Simulation summary

With GGA-PBEsol, we obtain for ScZrN₂ (Pmmn, orthorhombic) (m/n superlattice, m = 2, n = 2) an average nearest-neighbor distance around Sc (CN = 6) of 2.248 Å.